Calculated properties

Sc2Au2Zn [P4/mbm] / r2SCAN / EFG tensor eigenvalue Vzz for Sc 3.13 ×10²¹ V/m² / asymmetry parameter of the electric field gradient at Sc 0.33 / modulus of the scandium nuclear quadrupole coupling e²Qq/h 16.6 MHz / highest Sc NQR frequency 3.53 MHz / EFG tensor eigenvalue Vzz for Zn 6.05 ×10²¹ V/m² / asymmetry parameter of the electric field gradient at Zn 0.00
Zr5Sn3S [P63/mcm, no. 193] / r2SCAN / EFG tensor eigenvalue Vzz for Sn 13.2 ×10²¹ V/m² / asymmetry parameter of the electric field gradient at Sn 0.72 / EFG tensor eigenvalue Vzz for S -3.18 ×10²¹ V/m² / asymmetry parameter of the electric field gradient at S 0.00 / modulus of the sulfur nuclear quadrupole coupling e²Qq/h 5.34 MHz / highest S NQR frequency 2.67 MHz
Cs3Sr2SnBr9 [P-3m1, no. 164] / r²SCAN+rVV10 / EFG tensor eigenvalue Vzz for Sr -0.08 ×10²¹ V/m² / asymmetry parameter of the electric field gradient at Sr 0.00 / modulus of the strontium nuclear quadrupole coupling e²Qq/h 0.592 MHz / highest Sr NQR frequency 0.099 MHz / EFG tensor eigenvalue Vzz for Sn 0.125 ×10²¹ V/m² / asymmetry parameter of the electric field gradient at Sn 0.00
Sr2H3I [P-3m1] / r2SCAN / EFG tensor eigenvalue Vzz for Sr 3.34 ×10²¹ V/m² / asymmetry parameter of the electric field gradient at Sr 0.00 / modulus of the strontium nuclear quadrupole coupling e²Qq/h 24.6 MHz / highest Sr NQR frequency 4.10 MHz / EFG tensor eigenvalue Vzz for I 10.4 ×10²¹ V/m² / asymmetry parameter of the electric field gradient at I 0.00
NdSmO2Cl2 [P4mm] / r2SCAN / EFG tensor eigenvalue Vzz for O -0.31 ×10²¹ V/m² / asymmetry parameter of the electric field gradient at O 0.00 / modulus of the oxygen nuclear quadrupole coupling e²Qq/h 0.192 MHz / highest O NQR frequency 0.058 MHz
HgCd2Se2S [Cmc21, no. 36] / r²SCAN+rVV10 / EFG tensor eigenvalue Vzz for Cd -1.71 ×10²¹ V/m² / asymmetry parameter of the electric field gradient at Cd 0.22 / EFG tensor eigenvalue Vzz for Se 5.43 ×10²¹ V/m² / asymmetry parameter of the electric field gradient at Se 0.05 / EFG tensor eigenvalue Vzz for S 2.85 ×10²¹ V/m² / asymmetry parameter of the electric field gradient at S 0.78
Sc2Al [P63/mmc, no. 194] / r2SCAN / EFG tensor eigenvalue Vzz for Al 0.80 ×10²¹ V/m² / asymmetry parameter of the electric field gradient at Al 0.00 / modulus of the aluminum nuclear quadrupole coupling e²Qq/h 2.84 MHz / highest Al NQR frequency 0.851 MHz
SrYGaS4 [P21/m, no. 11] / r2SCAN / EFG tensor eigenvalue Vzz for Ga 2.09 ×10²¹ V/m² / asymmetry parameter of the electric field gradient at Ga 0.74 / modulus of the gallium nuclear quadrupole coupling e²Qq/h 8.64 MHz / highest Ga NQR frequency 4.69 MHz
CsYSn2Cl8 [P-1, no. 2] / r²SCAN+rVV10 / EFG tensor eigenvalue Vzz for Cs -10.0 ×10²¹ V/m² / asymmetry parameter of the electric field gradient at Cs 0.81 / modulus of the cesium nuclear quadrupole coupling e²Qq/h 0.832 MHz / highest Cs NQR frequency 0.166 MHz / EFG tensor eigenvalue Vzz for Y 4.16 ×10²¹ V/m² / asymmetry parameter of the electric field gradient at Y 0.89
MgPt2In2 [Pmmn] / r2SCAN / EFG tensor eigenvalue Vzz for Mg 1.14 ×10²¹ V/m² / asymmetry parameter of the electric field gradient at Mg 0.87 / modulus of the magnesium nuclear quadrupole coupling e²Qq/h 5.49 MHz / highest Mg NQR frequency 1.48 MHz
BaLaGaS4 [P21/m, no. 11] / r²SCAN+rVV10 / EFG tensor eigenvalue Vzz for Ba -5.75 ×10²¹ V/m² / asymmetry parameter of the electric field gradient at Ba 0.49 / modulus of the barium nuclear quadrupole coupling e²Qq/h 32.8 MHz / highest Ba NQR frequency 17.1 MHz / EFG tensor eigenvalue Vzz for La -10.1 ×10²¹ V/m² / asymmetry parameter of the electric field gradient at La 0.96
Zr2Zn2Ga [Cmmm, no. 65] / r2SCAN / EFG tensor eigenvalue Vzz for Zr -7.46 ×10²¹ V/m² / asymmetry parameter of the electric field gradient at Zr 0.20 / modulus of the zirconium nuclear quadrupole coupling e²Qq/h 31.7 MHz / highest Zr NQR frequency 9.45 MHz / EFG tensor eigenvalue Vzz for Zn 3.58 ×10²¹ V/m² / asymmetry parameter of the electric field gradient at Zn 0.83
K5La4Si4O16F [I-4, no. 82] / r2SCAN / EFG tensor eigenvalue Vzz for F -2.86 ×10²¹ V/m² / asymmetry parameter of the electric field gradient at F 0.00
InHf2(PO4)3 [R-3c, no. 167] / r2SCAN / EFG tensor eigenvalue Vzz for In -4.73 ×10²¹ V/m² / asymmetry parameter of the electric field gradient at In 0.00 / modulus of the indium nuclear quadrupole coupling e²Qq/h 88.4 MHz / highest In NQR frequency 14.7 MHz / EFG tensor eigenvalue Vzz for Hf -5.35 ×10²¹ V/m² / asymmetry parameter of the electric field gradient at Hf 0.00
Ca2PbHgCl8 [P2/m, no. 10] / r²SCAN+rVV10 / EFG tensor eigenvalue Vzz for Ca -0.90 ×10²¹ V/m² / asymmetry parameter of the electric field gradient at Ca 0.66 / modulus of the calcium nuclear quadrupole coupling e²Qq/h 0.891 MHz / highest Ca NQR frequency 0.182 MHz / EFG tensor eigenvalue Vzz for Pb 6.26 ×10²¹ V/m² / asymmetry parameter of the electric field gradient at Pb 0.98
C21H16Cl2O [C2/c] / r²SCAN+rVV10 / EFG tensor eigenvalue Vzz for O -17.6 ×10²¹ V/m² / asymmetry parameter of the electric field gradient at O 0.12 / modulus of the oxygen nuclear quadrupole coupling e²Qq/h 10.9 MHz / highest O NQR frequency 3.26 MHz / EFG tensor eigenvalue Vzz for Cl 34.4 ×10²¹ V/m² / asymmetry parameter of the electric field gradient at Cl 0.15
AcRhTeO6 [P312] / r2SCAN / EFG tensor eigenvalue Vzz for O -10.2 ×10²¹ V/m² / asymmetry parameter of the electric field gradient at O 0.85 / modulus of the oxygen nuclear quadrupole coupling e²Qq/h 6.34 MHz / highest O NQR frequency 1.72 MHz
Ru5CuSi4 [P4/mmm, no. 123] / r2SCAN / EFG tensor eigenvalue Vzz for Cu 0.83 ×10²¹ V/m² / asymmetry parameter of the electric field gradient at Cu 0.00 / modulus of the copper nuclear quadrupole coupling e²Qq/h 4.40 MHz / highest Cu NQR frequency 2.20 MHz
Cr2SnGeO8 [C2/m] / r²SCAN+U / EFG tensor eigenvalue Vzz for Cr -6.12 ×10²¹ V/m² / asymmetry parameter of the electric field gradient at Cr 0.66 / modulus of the chromium nuclear quadrupole coupling e²Qq/h 22.2 MHz / highest Cr NQR frequency 11.9 MHz / EFG tensor eigenvalue Vzz for Sn 6.90 ×10²¹ V/m² / asymmetry parameter of the electric field gradient at Sn 0.88
SrAg3In2 [P63/mmc, no. 194] / r2SCAN / EFG tensor eigenvalue Vzz for Sr -1.65 ×10²¹ V/m² / asymmetry parameter of the electric field gradient at Sr 0.00 / modulus of the strontium nuclear quadrupole coupling e²Qq/h 12.1 MHz / highest Sr NQR frequency 2.02 MHz / EFG tensor eigenvalue Vzz for In 7.62 ×10²¹ V/m² / asymmetry parameter of the electric field gradient at In 0.00
trigonal Cr2S3 / r2SCAN / EFG tensor eigenvalue Vzz for S 3.71 ×10²¹ V/m² / asymmetry parameter of the electric field gradient at S 0.33 / modulus of the sulfur nuclear quadrupole coupling e²Qq/h 6.23 MHz / highest S NQR frequency 3.17 MHz
Ti2Ta4C3Sb3 [C2/c, no. 15] / r2SCAN / EFG tensor eigenvalue Vzz for Ti 0.78 ×10²¹ V/m² / asymmetry parameter of the electric field gradient at Ti 0.22 / modulus of the titanium nuclear quadrupole coupling e²Qq/h 4.68 MHz / highest Ti NQR frequency 0.998 MHz
MgZr3Ti [C2/m, no. 12] / r2SCAN / EFG tensor eigenvalue Vzz for Mg 0.97 ×10²¹ V/m² / asymmetry parameter of the electric field gradient at Mg 0.97 / modulus of the magnesium nuclear quadrupole coupling e²Qq/h 4.65 MHz / highest Mg NQR frequency 1.24 MHz / EFG tensor eigenvalue Vzz for Ti 0.88 ×10²¹ V/m² / asymmetry parameter of the electric field gradient at Ti 0.62
KYP2S7 [P21/c, no. 14] / r2SCAN / EFG tensor eigenvalue Vzz for K -0.44 ×10²¹ V/m² / asymmetry parameter of the electric field gradient at K 0.76 / modulus of the potassium nuclear quadrupole coupling e²Qq/h 0.639 MHz / highest K NQR frequency 0.349 MHz / EFG tensor eigenvalue Vzz for Y -3.74 ×10²¹ V/m² / asymmetry parameter of the electric field gradient at Y 0.84